Computed values

Calculations on BaPd₆As₄ [P6̄m2, no. 187] with DFT (r2SCAN) yield a Fermi-level density of states of 0.57 per eV per atom. Calculations on n-type carriers in GaSbS₃ [Pnma, no. 62] with HSE06 with spin–orbit coupling yield a 600 K Seebeck coefficient when doped to 1e+18 carriers per cubic centimeter of -532 μV K⁻¹, a 600 K Seebeck coefficient when doped to 1e+19 carriers per cubic centimeter of -336 μV K⁻¹, a 600 K Seebeck coefficient when doped to 1e+20 carriers per cubic centimeter of -158 μV K⁻¹ and a 600 K Seebeck coefficient when doped to 1e+21 carriers per cubic centimeter of -58 μV K⁻¹. With DFT (r2SCAN), we obtain for La₂Zn₃In₅ [Ibam, no. 72] a number of 5s electrons per indium atom in filled states of 1.2, a band center ε_5s − EF of occupied In states of -6.09 eV, a number of 5p electrons per indium atom in filled states of 2.5 and a band center ε_5p − EF of occupied In states of -3.04 eV. With r2SCAN+rVV10, we obtain for the (201̄) surface of botallackite (copper oxychloride) (outermost layer 2 O, subsurface H, from the bulk band edges) a surface ionization potential (IP) of 6.05 eV.